Y₂CuPdO₆ (P2₁/c) by r2SCAN meta-GGA -> effective valence band density of states (300 K) 7.4e+19 cm^-3, VB1–VB2 splitting in the spin channel of the VBM 0.00 eV, energy separation between the spin-up and spin-down valence-band maxima 0.58 eV
Li₂SrCoO₄ (I4̄2m) by r²SCAN+U -> in-plane electron effective mass m*ab 3.1 mₑ, me*[001] 4.8 mₑ
bcc Nb, -1.5% axial strain in the [001] direction by HSE06 hybrid DFT -> theoretical bandgap 0.00 eV; vs experiment: unstrained Nb (Im-3m): band gap = 0 eV (a metal, no gap)
Pt2Cu3Au3 (P2/c), 2 + 2 superlattice by WC (remark: doubtful: it includes the strain energy of another functional's geometry) -> formation enthalpy -0.03 eV per atom
Li₃Cr₂(PO₄)₂F₂ (P1̄) by r²SCAN+U shifted to the HSE06 gap -> real part of the refractive index at 589 nm with the electric field 41° off the b axis 1.69, real part of the refractive index at 589 nm with the electric field 49° off the b axis 1.72, n at 589 nm along the indicatrix axis 16° from the crystallographic c axis 1.80
ScPt (Pnma) by r2SCAN meta-GGA -> interband part of Im ε(ω) at a photon energy of 3 eV 14, interband part of Im ε(ω) at a photon energy of 5 eV 11
amorphous Sn₀.₃₃₃₃O₀.₆₆₆₇, fluorine substitutional on oxygen (F_{O}), mean of the individual site values, EF at the valence band top, Δμ = 0 relative to the F₂ and O₂ molecules by HSE06 hybrid DFT (remark: this method failed its lab check; a learned potential made the glass) -> formation energy of the +1 charge state -3.47 eV
MgCo₂Al₉ (P6/mmm) by r2SCAN meta-GGA -> mean atoms-in-molecules (AIM) charge on Mg 1.21 e, mean atoms-in-molecules (AIM) charge on Co -5.03 e, mean atoms-in-molecules (AIM) charge on Al 0.98 e
MgZrCu4 (F-43m) by EAM (force field) -> V/N 14.5 Å3/atom
Al2MoO6 (P42/mnm), (001) surface, 17.1 Å film by r2SCAN meta-GGA -> conduction band minimum below the vacuum level 4.09 eV
Rb₂AsI₅ (I4mm) by r²SCAN+rVV10 -> electron effective mass mn* (density of states) 1.5 mₑ, effective DOS Nc (T = 300 K) 4.5e+19 cm^-3, E_CB2 − E_CB1 0.94 eV, hole mass 2.0 mₑ, valence-band density-of-states effective mass 4.4 mₑ, effective valence band density of states (300 K) 2.3e+20 cm^-3
TaRh₂Cu (P4/mmm) by r2SCAN meta-GGA -> EFG Vzz (Ta) -2.22 ×10²¹ V/m², EFG asymmetry (Ta) 0.00, absolute value of eQV_zz/h at the tantalum nucleus 170 MHz, highest Ta NQR frequency 36.4 MHz, EFG Vzz (Rh) -7.87 ×10²¹ V/m², EFG asymmetry (Rh) 0.88
SrLa2As3 (P-3m1) by r²SCAN+rVV10 -> DOS-weighted average of E − EF over occupied As 4p states -1.01 eV
MnAu₃Al₂ (Cmmm) by r2SCAN meta-GGA -> theoretical bandgap 0.00 eV
TlMnF4·H2O (C2/c) by r²SCAN+U shifted to the HSE06 gap -> refractive index (589 nm, nearly ⊥ ab plane) 1.64, principal refractive index at 589 nm (3° from a) 1.68, index of refraction along b at a wavelength of 589 nm 1.71
amorphous Ni₅₁Ta₄₉ by r2SCAN meta-GGA (remark: a learned potential made the glass; this method failed its lab check) -> κ_total at room temperature 5.19 W/m-K, ke (T = 300 K) 4.67 W/m-K, vibrational contribution to the thermal conductivity at room temperature 0.53 W/m-K
Hf3Se2 (I4/mmm), sheet, 1 layer by rVV10 -> energy of cleavage 0.56 J/m2
Ba(OH)Br·2H₂O (P4/nmm) by r²SCAN+rVV10 -> average electron effective mass 0.67 mₑ
Hf₃TiCN₃ (Amm2) by HISS+SOC -> theoretical bandgap 0.00 eV
Ba₃AlAs₃ (Pnma) by r²SCAN+rVV10 -> average electron effective mass 0.39 mₑ
Zr₄SnC₂P (P6̄m2) by r2SCAN meta-GGA -> DOS at the Fermi level 0.26 per eV per atom
HoB₁₂ (Fm3̄m) by r2SCAN meta-GGA -> free-carrier plasma frequency 5.38 eV, Fermi-surface rms average of vF 10.9 ×10⁵ m/s, ρλ 18.5 ×10⁻¹⁶ Ω m²
PdPtZn (Cmmm) by r2SCAN meta-GGA -> optical absorption per unit volume of a small spherical particle in water between 400 and 700 nm 21 μm²/μm³, optical absorption per unit volume of a small spherical particle in water between 700 and 1350 nm 5.1 μm²/μm³
HgSnS (P2₁/m) by Boltzmann transport at a constant relaxation time (r²SCAN's bands fitted to HSE06's, with spin-orbit coupling) -> (S²σ)_max for electron doping (CRTA, τ = 10 fs, T = 600 K) 37.0 μW/(cm K²), best-axis power factor S²σ at optimal electron doping at 600 K for a relaxation time of 10 fs 58.3 μW/(cm K²), Seebeck coefficient S at 600 K and zero doping 56 μV/K, conductivity effective mass at an electron concentration of 10²⁰ cm⁻³ and 600 K 0.29 mₑ, Seebeck coefficient at 600 K and an electron concentration of 10²⁰ cm⁻³ in the constant relaxation time approximation -32 μV/K, p-type conductivity mass at 600 K and a doping level of 10²⁰ cm⁻³ 0.17 mₑ
amorphous HfO₂-TiO₂-Al₂O₃ (42.7 mol% TiO₂ and 12.4 mol% Al₂O₃, balance HfO₂) by r²SCAN+rVV10 (remark: a learned potential made the glass) -> material density 6.191 g/cc, modulus of elasticity 130.510 GPa, average cation CN 5.699, avg. bond length 1.993 angstrom, E_form -3.462 eV per atom
In₂WO₃ (P1̄), spin-unpolarized by r2SCAN meta-GGA -> D_calc 7.19 g/cc, cohesive energy (E_coh) 5.07 eV per atom, density of states at the Fermi energy 0.085 per eV per atom
Sr3RhTi2O9 (P-3m1) by r2SCAN meta-GGA -> mean atoms-in-molecules (AIM) charge on Sr 1.64 e, mean atoms-in-molecules (AIM) charge on Rh 1.67 e, mean atoms-in-molecules (AIM) charge on Ti 2.31 e, mean atoms-in-molecules (AIM) charge on O -1.24 e
ZnPdF₆(011̄2) [R3̄] on Li₂O(111) [Fm3̄m] by r²SCAN+rVV10 -> W_sep 0.864 J/m2, shortest interfacial contact distance 1.93 angstrom, interface dipole (ID) 3.76 eV
Al3Ga3P5As (P1) by HSE06 hybrid DFT -> V/N 20.9 Å3/atom
cubic GaP, sulfur substitutional on phosphorus complexed with a tellurium substitutional on phosphorus (S_{P}–Te_{P}) by HSE06 hybrid DFT (remark: the host may rearrange around S_P–Te_P(0)) -> binding energy for EF at the CBM (positive if bound) 0.83 eV, binding energy for neutral defects (positive if bound) 0.83 eV
rock-salt NaBr, geometry from r2SCAN plus rVV10 nonlocal correlation by r²SCAN+rVV10 with independent particles and G0W0's gap, where absorption reaches 1 per μm -> theoretical Eg^opt 7.31 eV; vs experiment: band gap = 7.5 eV (NaCl structure, approximate value)
Fe5Sn (P-3m1), -3% biaxial strain in the (0001) plane by PBEsol+DMFT -> maximum long-time d-shell magnetic moment in the paramagnetic phase 2.183 μ_B, max. instantaneous d moment 2.515 μ_B